DFT results

r2SCAN predicts that the Mössbauer hyperfine parameters of 121Sb in orthorhombic GdYScSbO₇ (space group Imma) has a Sb isomer shift δ (vs. InSb) of 8.21 mm/s, a quadrupolar coupling constant at the Sb nucleus of -5.14 mm/s, an antimony electric field gradient (Vzz) of 11.7 ×10²¹ V/m² and an EFG asymmetry (Sb) of 0.34.
r2SCAN predicts that trigonal Cd₃Zn₃S₂Te₄ (space group P3m1) (+3.38% shear deformation between [11̄00] and [0001]) (remark: without LO-TO splitting) has a highest-frequency Γ mode without LO–TO splitting of 312 cm-1.
r2SCAN gives a Ta₃Ca/a-HfO₂ gate stack (remark: a learned potential made the glass; this method failed a lab check: effective work function on HfO₂) an effective work function (EWF) of 3.357 eV.
r2SCAN predicts that cubic TaRu₂Be (space group Fm3̄m) has a tantalum 5d density of states at the Fermi energy per eV per tantalum atom of 0.36 and a ruthenium 4d density of states at the Fermi energy per eV per ruthenium atom of 1.00.
r2SCAN gives hexagonal Mg₂IrGa₃ (space group P6₃/mmc) an Im ε_inter at ħω = 0.5 eV of 42, an Im ε_inter at ħω = 0.75 eV of 30, an Im ε_inter at ħω = 1 eV of 20, an Im ε_inter at ħω = 1.25 eV of 14, an Im ε_inter at ħω = 1.5 eV of 17 and an Im ε_inter at ħω = 2 eV of 20.
r2SCAN + spin-orbit coupling gives AlNSeBr3 (space group P21/c) a spin splitting of the valence band of 0.00 meV, a linear spin-splitting coefficient for holes of 0.00 eV Å, a magnitude of the conduction-band spin splitting of 0.00 meV and a spin-splitting coefficient αCB of 0.00 eV Å.
r2SCAN with HSE06 band edges gives O vacancy in LaTmO3 (space group Pnma) (site 4c at 0.45 0.25 0.62) (remark: further charges may be stable; 4f levels left out) a (+2/+1) defect level above the top of the valence band of 3.24 eV, a (+2/+1) defect level below the bottom of the conduction band of 3.21 eV, a (+1/0) defect level above the top of the valence band of 4.30 eV, a (+1/0) defect level below the bottom of the conduction band of 2.15 eV, a (0/-1) defect level above the top of the valence band of 5.55 eV and a (0/-1) defect level below the bottom of the conduction band of 0.90 eV.
r2SCAN predicts that WCuSi2 (space group C2/m) has a mass per unit volume of 9.71 g/cm^3, an E_hull (compound itself excluded from the hull) of 32 meV atom⁻¹, a cohesive energy per atom of 5.50 eV per atom and a Fermi-level density of states of 0.18 per eV per atom.
HSE06 predicts that Ta2MoN3 (space group P-62c) has a bulk modulus of 329 GPa.
PBEsol + spin-orbit coupling gives W2C (space group Pbcn) an electron–phonon coupling constant λ of 0.72, a Σλ_ν/λ for the three lowest phonon branches (ν = 1–3) of 14 %, a superconducting critical temperature Tc of 5.6 K, an anisotropic Tc of 5.7 K, a superconducting transition temperature from the McMillan formula of 6.2 K and a Tc (Allen-Dynes) of 6.4 K. When W2C (cubic) is measured, the superconducting temperature is 5.2 K.
r2SCAN+U gives monoclinic LiCeO₂ (space group P2₁/c) a magnetic moment of 0.25 μB per atom.
r2SCAN+U+rVV10 gives TlWBr3Cl3 (space group Cm) a spacing between the uppermost valence band and the next one of like spin of 0.47 eV.
r2SCAN+rVV10 predicts that rhombohedral CsK₂ScCl₆ (space group R3) has a density of states effective mass for electrons of 21 mₑ, a conduction band effective density of states Nc at 300 K of 2.4e+21 per cm³, a ΔE to next CB of 0.00 eV, a hole eff. mass of 20 mₑ, a hole density-of-states effective mass of 25 mₑ and an effective DOS Nv (T = 300 K) of 3.1e+21 per cm³.
r2SCAN predicts that monoclinic Rb₄K₄SeS₃ (space group Pm) has an average volume per atom of 33.4 Å3/atom.
r2SCAN+rVV10 predicts that Tl2Se (space group P-3m1) has a rigidity modulus of 11 GPa and a Young modulus of 28 GPa.
HSE06 predicts that S on C's site next to a vacancy of C in 4H-SiC (space group P63mc) (remark: shallow levels aren't counted) has a lowest stable q of 0 e.
r2SCAN predicts that cubic Fe₁₂CoGe₃ (space group Pm3̄m) has an average on-site force constant of Fe of 155 N/m, an average on-site force constant of Co of 122 N/m and an average on-site force constant of Ge of 134 N/m.
r2SCAN predicts that CaMg6ZnO8 (space group P4/mmm) has a ΔE_hull of 88 meV atom⁻¹, a cohesive energy per atom of 5.03 eV per atom and a mass per unit volume of 3.92 g/cm^3.
r2SCAN gives orthorhombic CaBi₂SnO₈ (space group Cmmm) (T = 300 K) a lattice thermal conductivity of 12 W/m·K, a phonon thermal conductivity of the isotopically pure crystal of 12 W/m·K, a lattice thermal conductivity at a crystallite size of 100 nm of 7.0 W/m·K, a lattice thermal diffusivity of 4.9 mm²/s, a constant-volume heat capacity of 2.41 MJ/(m³ K) and a heat-capacity-weighted relative anharmonic linewidth (% of phonon frequency) of 1.6.
r2SCAN predicts that monoclinic Nb₂Mo₂C₃ (space group C2/m) has a ρλ figure of merit along the worst transport axis of 19.5 ×10⁻¹⁶ Ω m².
r2SCAN predicts that Sr3Er2O5Cl2 (space group I4/mmm) has an average volume per atom of 18.4 Å3/atom.
r2SCAN predicts that hexagonal Zr₆CoGa₂H₁₀ (space group P6̄2c) (remark: metallic, and in good metals electrons carry most of the heat) has a ratio of bulk modulus to shear modulus of 2.08, a P-wave velocity VP of 5.84 km s⁻¹, a transverse speed of sound of 3.16 km s⁻¹, an average acoustic velocity of 3.52 km s⁻¹, a Debye characteristic temperature of 480 K and a theoretical minimum κL of 1.4 W/m·K.
r2SCAN predicts that a defect pair of nitrogen on a lattice site and carbon on a lattice site in diamond cubic silicon (space group Fd3̄m) has a (0/-1) defect level above the top of the valence band of 0.36 eV.
r2SCAN predicts that Y3PdGa5 (space group P-62m) has an Im ε_inter at ħω = 3 eV of 19 and an Im ε_inter at ħω = 5 eV of 8.6.
r2SCAN predicts that NdGaO3 (space group Pnma) (at 300 K) has a median mean free path of heat-carrying phonons of 48 nm, a thermal-conductivity-weighted median phonon group velocity of 3.0 km s⁻¹ and a median phonon lifetime (heat-carrying modes) of 15 ps.
HSE06 gives triclinic LiMn(CO₃)₂ (space group P1̄) a maximum absolute site-projected moment within Mn spheres of 3.42 Bohr magnetons.
r2SCAN+rVV10 predicts that La3Au2As4 (space group C2/m) has an unscreened Drude plasma energy of 2.23 eV, a lowest principal unscreened plasma frequency of 1.61 eV, a lowest-energy plasmon of 13.26 eV, a solar absorptance αs (opaque) of 56 %, a light transmittance τv of a 10 nm layer of 28 % and a spectral width of the hyperbolic regime of 0.00 eV.
r2SCAN predicts that orthorhombic ZrPd₂Au (space group Pmmn) has an average net Bader charge per Zr atom of 1.83 e, an average net Bader charge per Pd atom of -0.54 e and an average net Bader charge per Au atom of -0.75 e.
HSE06 predicts that rhombohedral K₃Tl₃VBr₈ (space group R3̄m) has a calculated band-gap energy of 3.53 eV.
r2SCAN gives rhombohedral SrSc₇As₄S₄ (space group R3̄m) a rigidity modulus of 61 GPa and a Young modulus of 149 GPa.
r2SCAN gives rhombohedral Li₂TlIO₆ (space group R3) a valence-band hole effective mass within the ab plane of 3.0 mₑ and a hole effective mass along the c axis of 2.4 mₑ.
r2SCAN gives tetragonal BaPd₂InGe (space group P4/nmm) a L* value of 82, an a* (CIELAB colour) of -7, a CIELAB yellow-blue coordinate b* of 23 and a chroma (C*ab) of 23.